Calculated properties

Nb2VS6 (niobium vanadium sulfide) (P-31m, trigonal) by rVV10 -> alloy formation enthalpy from the P-3m1 parent compounds VS2 and NbS2 1.168 meV atom⁻¹, Poisson's ratio (Hill) 0.227